[DFT (PBEsol)] S3Sn2 (C2/m, no. 12): volume of the conventional unit cell = 475.7 Å³, number of formula units Z = 4
[r2SCAN meta-GGA] NaNb6Se8 (P-3, no. 147): unit cell volume (Z = 1) = 308.4 Å³, volume per atom = 20.56 Å³
[r2SCAN meta-GGA] Al4GdY (F-43m, no. 216): unit cell volume = 487.7 Å³, number of atoms in the cell = 24, volume per atom = 20.32 Å³
[r²SCAN+U+rVV10] Br6CuRa2 (P2_1/c, no. 14): cell volume (Z = 2) = 595.8 Å³, volume per atom = 33.10 Å³